First-principles data

According to HSE06, orthorhombic Ba3PbSbSe2Br in Immm, No. 71 has a unit cell volume of 597.7 Å³ and a number of atoms in the cell of 16.

According to revPBE+D3, orthorhombic CsErZnSe3 in Cmcm, No. 63 has a unit cell volume (24 atoms) of 694.3 Å³ and a volume per atom of 28.93 Å³.

According to r²SCAN+D3, monoclinic zirconium nitride iodide (ZrNI) in P21/c, No. 14 has a cell volume (12 atoms) of 292.9 Å³ and a volume per atom of 24.41 Å³.

According to r2SCAN, orthorhombic LaRhSi2 in Cmcm, No. 63 has a volume of the unit cell of 309.1 Å³, a number of formula units Z of 4 and a volume per atom of 19.32 Å³.

According to r2SCAN, tetragonal ScSeF in I4/m, No. 87 has a volume of the unit cell of 456.7 Å³, a number of atoms in the cell of 24 and a volume per atom of 19.03 Å³.

At the PBEsol level, orthorhombic Ca2Fe4B4ON in Cmmm, No. 65 shows a conventional cell volume (24 atoms) of 248.3 Å³.

According to MACE-MPA-0+D3(BJ) (machine-learned potential), Al4Sb3As in P-43m has a volume of the unit cell of 217.3 Å³ and a number of formula units Z of 1.

According to HSE06, Bi2Mg4O9 in P-3c1 has a cell volume (Z = 2) of 342.3 Å³.

At the r²SCAN+rVV10 level, orthorhombic Bi3O2NBr2 in Imm2, No. 44 shows a unit cell volume (Z = 2) of 340.6 Å³.

According to PET-MAD-S 1.6 (machine-learned potential), tetragonal InGa2AlP4 in I-42m, No. 121 has a unit cell volume of 345.3 Å³ and a number of formula units Z of 2.

According to LDA, D023 hafnium trialuminide in I4/mmm, No. 139 has a conventional cell volume (16 atoms) of 260.8 Å³ and a volume per atom of 16.30 Å³.

At the r²SCAN+rVV10 level, monoclinic SbTe3 in C2, No. 5 shows a volume of the unit cell of 518.9 Å³ and a number of atoms in the cell of 16.

At the PBEsol level, MgHg3S4 in R3m shows a volume of the unit cell (hexagonal axes) of 593.8 Å³ and a number of formula units Z of 3.

At the PBEsol level, orthorhombic scandium monosilicide (ScSi) in Pnma, No. 62 shows a unit cell volume (Z = 4) of 140.8 Å³.

According to r2SCAN, orthorhombic Zr2ZnGa5 in Cmmm, No. 65 has a unit cell volume (16 atoms) of 274.9 Å³.

At the PET-OMAD-S (machine-learned potential) level, orthorhombic HfRhPdAg in Pmmm, No. 47 shows a unit cell volume of 62.82 Å³ and a number of formula units Z of 1.

At the WC level, Ga4As3P in P-43m shows a unit cell volume of 179.0 Å³ and a number of formula units Z of 1.

According to rVV10, ReB4 in P63/mmc has a volume of the unit cell of 81.80 Å³ and a number of atoms in the cell of 10.

At the PBEsol level, SnB2VO6 in R-3 shows a unit cell volume (hexagonal axes, 30 atoms) of 320.7 Å³.

According to revTPSS, orthorhombic PbVO3Cl in Pnma, No. 62 has a unit-cell volume of 382.1 Å³, a number of formula units Z of 4 and a volume per atom of 15.92 Å³.

At the PBEsol level, orthorhombic Li4GeSiP4 in Amm2, No. 38 shows a unit cell volume of 344.0 Å³, a number of formula units Z of 2 and a volume per atom of 17.20 Å³.

At the rev-vdW-DF2 level, WVSSe3 in P3m1 shows a unit cell volume (6 atoms) of 116.2 Å³.

At the r²SCAN+rVV10 level, BaYbCdSb2 in Cmc21 shows a unit cell volume of 644.2 Å³ and a number of atoms in the cell of 20.

According to rSCAN, cubic PtCuGaAl in F-43m, No. 216 has a unit cell volume (16 atoms) of 222.2 Å³.